Computed values

| crystal | symmetry | functional | remark | result |
|---|---|---|---|---|
| In4BSb5 | Imm2 | r2SCAN+D4+SOC | - | volume of the conventional unit cell (20 atoms) 616.9 Å³; volume per atom 30.85 Å³ |
| NbMoS₂Se₂ | P3m1 | PBE+D3(BJ) | - | volume of the conventional unit cell (Z = 1) 114.5 Å³; volume per atom 19.09 Å³ |
| Sr₃Ti₄O₁₁ | Cmmm | r²SCAN | - | volume of the conventional unit cell (36 atoms) 422.6 Å³ |
| In₂Ga₂AsP₂Sb | P2 | sX-LDA | - | volume of the conventional unit cell 200.0 Å³; number of atoms in the cell 8 |
| RuCoGa₂ | Fm-3m | MS2 | - | volume of the conventional unit cell 201.0 Å³; number of formula units Z 4; volume per atom 12.56 Å³ |
| tungsten(IV) sulfide (WS₂) | P6₃/mmc | MACE-MPA-0+D3(BJ) (machine-learned potential) | - | volume of the conventional unit cell (6 atoms) 107.6 Å³; volume per atom 17.93 Å³ |
| Na2PbNiO4 | P4122 | r2SCAN+U | - | volume of the conventional unit cell 375.7 Å³; number of atoms in the cell 32 |
| Ag₂PdF₆ | P4₂/mnm | r²SCAN | - | volume of the conventional unit cell 269.5 Å³; number of atoms in the cell 18 |
| Cs₂ThCl₆ | Fm-3m | r²SCAN | - | volume of the conventional unit cell 1270 Å³; number of atoms in the cell 36 |
| HfZr2Se6 | R-3 | rVV10 | - | volume of the conventional unit cell (hexagonal axes) 700.7 Å³; number of atoms in the cell 27 |
| TiNbSi₄ | Amm2 | PBEsol | - | volume of the conventional unit cell (12 atoms) 171.1 Å³ |
| Mg₂PbSiAs₄ | I-4 | LDA | - | volume of the conventional unit cell (Z = 2) 404.9 Å³ |
| In₄Ga₄P₅As₃ | P1 | PBE | - | volume of the conventional unit cell 394.0 Å³; number of formula units Z 1 |
| PdPt₃Si₄ | I4mm | PBE | - | volume of the conventional unit cell (16 atoms) 235.5 Å³; volume per atom 14.72 Å³ |
| B1 indium mononitride | - | PBE+rVV10L | - | volume of the conventional unit cell 103.3 Å³; number of formula units Z 4 |
| CaMg4O5 | C2/m | HSE06 | - | volume of the conventional unit cell 204.4 Å³; number of formula units Z 2 |
| rutile VO2 | P42/mnm | PBEsol | doubtful | volume of the conventional unit cell (6 atoms) 57.34 Å³ |
| rhombohedral zinc thioindate | - | rev-vdW-DF2 | - | volume of the conventional unit cell (hexagonal axes, 21 atoms) 485.6 Å³ |
| Pd₃Cu₄ | Fmmm | EAM (force field) | doubtful: it relaxed to a cell whose proportions differ from the given one's by over 8% | volume of the conventional unit cell (28 atoms) 371.8 Å³ |
| CoNiSi4 | P4/mmm | MACE-MPA-0 (machine-learned potential) | - | volume of the conventional unit cell 78.82 Å³; number of atoms in the cell 6 |
| Au₂Cu₂InSb | I4mm | PBE | - | volume of the conventional unit cell (Z = 2) 227.7 Å³; volume per atom 18.97 Å³ |
| Cs2NpO2(SO4)2 | P21/c | r²SCAN | - | volume of the conventional unit cell (Z = 4) 1091 Å³ |
| B1 barium monotelluride | - | LDA | - | volume of the conventional unit cell 323.7 Å³; number of formula units Z 4; volume per atom 40.46 Å³ |
| Na3Ni2O5 | P-1 | r2SCAN+U | - | volume of the conventional unit cell (20 atoms) 197.6 Å³; volume per atom 9.880 Å³ |